First-principles data

Compound & Symmetry & Case & Theory & Remark & Result \\
\hline
CuZnGePN4 & I-4 & - & HSE06 hybrid DFT & - & E_form -0.28 eV per atom \\
C₃N₇O₃Rb & Pca2₁ & - & r2SCAN meta-GGA & - & energy above the convex hull 703 meV per atom; cohesive energy Ec 4.63 eV per atom; ρ_calc 2.33 g/cc \\
ordered Sn₀.₅Ge₀.₅F₃ & C2/m & - & r2SCAN meta-GGA & - & energy above the convex hull 38 meV per atom; cohesive energy Ec 4.10 eV per atom; ρ_calc 4.80 g/cc; formation energy with SOC -2.539 eV per atom \\
O₅SeV & C2/c & - & r2SCAN meta-GGA & - & CBM effective mass 1.60 m0 \\
BrRhTe & P3m1 & sheet, 4 ML & r2SCAN+D3(BJ) & - & cleavage energy Ecl 0.42 J/m2 \\
BiCO3 & R-3m & - & r2SCAN+rVV10 & - & principal EFG component Vzz at the O site 9.57 ×10²¹ V/m²; EFG asymmetry parameter η at the O site 0.19; magnitude of CQ(O) 5.93 MHz; highest nuclear quadrupole resonance frequency of oxygen 1.77 MHz \\
GaNi₂SbTi₂ & I-42d & Sn(Sb), defect formation energy minimized over growth conditions & r2SCAN with HSE06 band edges & - & formation energy with the Fermi level at midgap 0.45 eV \\
AgK₂O₉Sb₃ & Pn-3 & Si(Sb) & r2SCAN with HSE06 band edges & further charges may be stable & zero-phonon transition energy for electron capture by the q = 0 defect 1.32 eV; structural relaxation energy after a defect of charge 0 captures an electron 0.94 eV; mean phonon energy ħω for electron capture at q = 0 56 meV; lower bound on the Huang–Rhys factor S for electron capture in charge state 0 16.8; configuration-coordinate crossing-point barrier for electron capture by the 0 charge state 0.04 eV \\